Calculated properties

| Crystal | Symmetry | Method | Maximum theoretical power conversion efficiency (PCE) of a solar absorber layer 50 nm thick [%] |
|---|---|---|---|
| monoclinic K₂AuH₃ | C2/c | r2SCAN with independent particles and HSE06's gap | 6.5 |